Calculated properties

α-alumina [R-3c], Cl–Y defect pair (Cl_O–Y_Al) | DFT (r2SCAN) | metastable (+/0) thermodynamic transition level above the valence band edge: 7.18 eV
ordered Hf0.5Zr0.5O2 [Pc], Ga–W defect pair (Ga_Hf–W_Hf), an ordered alloy | DFT (r2SCAN) (remark: a level of Ga_Hf–W_Hf may be missing) | metastable (2-/3-) thermodynamic transition level above the valence band edge: 4.27 eV | metastable (5-/6-) thermodynamic transition level above the valence band edge: 4.52 eV
wurtzite aluminum nitride, Ge atom occupying an Al lattice site | hybrid DFT (HSE06) | metastable (+/0) thermodynamic transition level above the valence band edge: 5.24 eV | metastable (+/0) thermodynamic transition level below the conduction band edge: 0.36 eV | metastable (0/-) thermodynamic transition level above the valence band edge: 4.30 eV | metastable (0/-) thermodynamic transition level below the conduction band edge: 1.30 eV
alpha-gallium nitride, Be–F defect pair (Be_Ga–F_N) | hybrid DFT (HSE06) | metastable (0/-) thermodynamic transition level above the valence band edge: 2.68 eV | metastable (0/-) thermodynamic transition level below the conduction band edge: 0.51 eV
rock-salt magnesium oxide, Ga–Li defect pair (Ga_Mg–Li_Mg) | DFT (r2SCAN) | metastable (0/-) thermodynamic transition level above the valence band edge: 5.47 eV | metastable (-/2-) thermodynamic transition level above the valence band edge: 5.19 eV
orthorhombic hafnium oxide [Pca2_1], Mg–Y defect pair (Mg_Hf–Y_Hf) | hybrid DFT (HSE06) | metastable (-/2-) thermodynamic transition level above the valence band edge: 1.87 eV | metastable (-/2-) thermodynamic transition level below the conduction band edge: 4.22 eV | metastable (2-/3-) thermodynamic transition level above the valence band edge: 1.40 eV | metastable (2-/3-) thermodynamic transition level below the conduction band edge: 4.69 eV
β-gallium oxide, Li–N defect pair (Li_Ga–N_O) | hybrid DFT (HSE06) | metastable (4+/3+) thermodynamic transition level above the valence band edge: 0.54 eV | metastable (4+/3+) thermodynamic transition level below the conduction band edge: 3.64 eV | metastable (0/-) thermodynamic transition level above the valence band edge: 2.69 eV | metastable (0/-) thermodynamic transition level below the conduction band edge: 1.50 eV | metastable (-/2-) thermodynamic transition level above the valence band edge: 2.49 eV | metastable (-/2-) thermodynamic transition level below the conduction band edge: 1.69 eV
baddeleyite (zirconia), Ca–Sr defect pair (Ca_Zr–Sr_Zr) | hybrid DFT (HSE06) (remark: the host may rearrange around Ca_Zr–Sr_Zr(-2)) | metastable (-/2-) thermodynamic transition level above the valence band edge: 1.08 eV | metastable (-/2-) thermodynamic transition level below the conduction band edge: 4.13 eV | metastable (2-/3-) thermodynamic transition level above the valence band edge: 2.44 eV | metastable (2-/3-) thermodynamic transition level below the conduction band edge: 2.76 eV
cubic boron nitride, C–H defect pair (C_B–H_i) | DFT (r2SCAN) | metastable (-/2-) thermodynamic transition level above the valence band edge: 4.18 eV
A-type lanthanum oxide, O self-interstitial | hybrid DFT (HSE06) | metastable (+/0) thermodynamic transition level above the valence band edge: 0.53 eV | metastable (+/0) thermodynamic transition level below the conduction band edge: 4.77 eV | metastable (0/-) thermodynamic transition level above the valence band edge: 2.99 eV | metastable (0/-) thermodynamic transition level below the conduction band edge: 2.32 eV | metastable (-/2-) thermodynamic transition level above the valence band edge: 1.60 eV | metastable (-/2-) thermodynamic transition level below the conduction band edge: 3.71 eV
3C-SiC [F-43m], O on C's site next to O on C's site | hybrid DFT (HSE06) | metastable (4+/3+) thermodynamic transition level above the valence band edge: 1.17 eV | metastable (4+/3+) thermodynamic transition level below the conduction band edge: 1.06 eV | metastable (3+/2+) thermodynamic transition level above the valence band edge: 0.27 eV | metastable (3+/2+) thermodynamic transition level below the conduction band edge: 1.96 eV